Calculated properties

pyrochlore Bi₂Sn₂O₇; r²SCAN; unit cell volume (Z = 8): 1199 Å³
zinc-blende InSb; PBEsol; unit cell volume (Z = 4): 275.2 Å³
La₂ScAg₃ in P4/mmm; r²SCAN+D3(BJ)+SOC; unit cell volume: 144.9 Å³; number of formula units Z: 1
Ag₂AuAl in P4/mmm; PBEsol; unit cell volume: 65.26 Å³; number of atoms in the cell: 4